Computed values

PrIr4B4 in P42/n
functional: r2SCAN meta-GGA
remark: 4f levels left out
energy above hull (E$_{hull}$): 0.0 meV atom⁻¹
DOS(E$_{F}$): 0.26 per eV per atom
Sommerfeld constant without mass enhancement: 5.49 mJ/(mol K²)
calculated density: 13.52 g cm⁻³
formation energy per atom including spin-orbit coupling: -0.605 eV/atom

CaMg$_{3}$Zn$_{3}$ in P6$_{3}$/m, hexagonal
functional: r2SCAN meta-GGA
energy above hull (E$_{hull}$): 65 meV atom⁻¹
atomisation energy per atom: 1.78 eV/atom
DOS(E$_{F}$): 0.42 per eV per atom
Sommerfeld constant without mass enhancement: 7.00 mJ/(mol K²)
calculated density: 3.58 g cm⁻³

amorphous Hf42Te58 oxide
functional: r²SCAN+rVV10
remark: a learned potential made the glass
S$_{vib}$(300 K): 2.73 k_B per atom
vibrational zero-point energy: 64.4 meV atom⁻¹

phosphorus oxynitride (PON) in I$\bar{4}$3m, cubic
functional: a learned potential, quasi-harmonic to first order, at constant pressure, without any electrons' part, on a structure that the potential relaxed and DFT didn't
molar heat capacity C$_{p}$ at room temperature using a machine-learning force field: 40.8 J/(mol K)

SrP$_{5}$ in Pnma, orthorhombic
functional: r2SCAN meta-GGA
energy above hull (E$_{hull}$): 104 meV atom⁻¹
atomisation energy per atom: 3.56 eV/atom
DOS(E$_{F}$): 0.08 per eV per atom
Sommerfeld constant without mass enhancement: 1.08 mJ/(mol K²)
calculated density: 3.10 g cm⁻³

SrYPd10 in Pmmm
functional: r2SCAN meta-GGA
energy above hull (E$_{hull}$): 34 meV atom⁻¹
atomisation energy per atom: 4.36 eV/atom
DOS(E$_{F}$): 0.95 per eV per atom
Sommerfeld constant without mass enhancement: 26.9 mJ/(mol K²)
calculated density: 9.46 g cm⁻³

V$_{6}$PtSi in Pm$\bar{3}$, cubic
functional: PET-OMAD-S (machine-learned potential)
lowest optical-branch frequency at the BZ center (negative for an imaginary mode): 145.9 cm⁻¹
mean linear expansion coefficient α at room temperature: 7.508 10⁻⁶/K
Grüneisen γ(300 K): 1.596
isobaric heat capacity C$_{p}$ at room temperature: 182.32 J/(mol K)
S_298.15: 206.56 J/(mol K)

TaMoW$_{2}$ in Fm$\bar{3}$m, cubic
functional: PBEsol+DMFT
Sommerfeld constant: 4.400 mJ/(mol K²)

MgNiO$_{2}$ in I4$_{1}$/amd, tetragonal
functional: r²SCAN+U
vibrational entropy at 50 K: 1.2 J/(mol K)
vibrational entropy at 100 K: 8.8 J/(mol K)
vibrational entropy at 200 K: 36.4 J/(mol K)
vibrational entropy at 298 K: 63.6 J/(mol K)
vibrational entropy at 600 K: 123.6 J/(mol K)
vibrational entropy at 1000 K: 172.4 J/(mol K)

CoTe2I in C2/m
functional: r²SCAN+rVV10
energy above hull (E$_{hull}$): 56 meV atom⁻¹
atomisation energy per atom: 2.99 eV/atom
DOS(E$_{F}$): 0.62 per eV per atom
Sommerfeld constant without mass enhancement: 5.88 mJ/(mol K²)
calculated density: 6.90 g cm⁻³
formation energy per atom including spin-orbit coupling: -0.130 eV/atom

MoSeCl3 in C2/c
functional: r²SCAN+U+rVV10
heat capacity at constant volume (50 K): 34.0 J/(mol K)
heat capacity at constant volume (100 K): 72.5 J/(mol K)
heat capacity at constant volume (200 K): 105.0 J/(mol K)
heat capacity at constant volume (298 K): 115.0 J/(mol K)
heat capacity at constant volume (600 K): 122.0 J/(mol K)
heat capacity at constant volume (1000 K): 124.0 J/(mol K)

Y5Ir in C2/m
functional: r2SCAN meta-GGA
energy above hull (E$_{hull}$): 98 meV atom⁻¹
atomisation energy per atom: 4.92 eV/atom
DOS(E$_{F}$): 0.67 per eV per atom
Sommerfeld constant without mass enhancement: 9.48 mJ/(mol K²)
calculated density: 6.05 g cm⁻³
formation energy per atom including spin-orbit coupling: -0.294 eV/atom

SrAu4Sn in C2/m
functional: r2SCAN meta-GGA
energy above hull (E$_{hull}$): 60 meV atom⁻¹
atomisation energy per atom: 3.56 eV/atom
DOS(E$_{F}$): 0.39 per eV per atom
Sommerfeld constant without mass enhancement: 5.58 mJ/(mol K²)
calculated density: 11.95 g cm⁻³
formation energy per atom including spin-orbit coupling: -0.438 eV/atom

PdIr$_{2}$F$_{9}$ in P321, trigonal
functional: r2SCAN meta-GGA
vibrational entropy at 50 K: 32 J/(mol K)
vibrational entropy at 100 K: 96 J/(mol K)
vibrational entropy at 200 K: 215 J/(mol K)
vibrational entropy at 298 K: 307 J/(mol K)
vibrational entropy at 600 K: 496 J/(mol K)
vibrational entropy at 1000 K: 643 J/(mol K)

CaMn2P2 in I4/mmm
functional: PBEsol+DMFT
Sommerfeld constant: 43.985 mJ/(mol K²)

ZrNb$_{2}$Ru$_{3}$ in P4/mmm, tetragonal
functional: r2SCAN meta-GGA
energy above hull (E$_{hull}$): 72 meV atom⁻¹
atomisation energy per atom: 6.61 eV/atom
DOS(E$_{F}$): 0.91 per eV per atom
Sommerfeld constant without mass enhancement: 12.84 mJ/(mol K²)
calculated density: 9.84 g cm⁻³